First-principles data

CaPbSeO6 [No. 149] by PBEsol => unit cell volume (Z = 1) 119.0 Å³
Pd4CuNiIn6 [I4/mmm] by r²SCAN+rVV10 => unit cell volume 400.0 Å³, number of formula units Z 2
Ag5Y [No. 123] by r²SCAN+SOC => volume of the unit cell 116.7 Å³, number of formula units Z 1, volume per atom 19.45 Å³
CaAu2Se4 [I41/a] by LDA => unit-cell volume (28 atoms) 632.9 Å³, volume per atom 22.60 Å³
Tl2PbICl3 [No. 8] by r2SCAN (remark: doubtful: it relaxed to a cell whose proportions differ from the given one's by over 8%) => volume of the conventional unit cell (14 atoms) 531.7 Å³
Cu2MgIn2S5 [No. 21] by r2SCAN => cell volume (Z = 4) 860.0 Å³, volume per atom 21.50 Å³
MgBe3P2N6 [No. 1] by PET-OMAD-S (machine-learned potential) => volume of the unit cell 102.4 Å³, number of formula units Z 1
skutterudite RhSb3 by r2SCAN => unit cell volume 806.6 Å³, number of formula units Z 8, volume per atom 25.21 Å³
Ta2IrNi8 [No. 12] by PET-OMat-S (machine-learned potential) => unit cell volume 271.4 Å³, number of atoms in the cell 22, volume per atom 12.34 Å³
CaAl2Se4 [No. 97] by PBEsol => unit cell volume 340.1 Å³, number of atoms in the cell 14
CrRh3O6 [No. 13] by r²SCAN+U => unit-cell volume (Z = 8) 804.0 Å³
NdC4SeBr [No. 6] by r²SCAN+rVV10 => cell volume V (56 atoms) 1091 Å³, volume per atom 19.49 Å³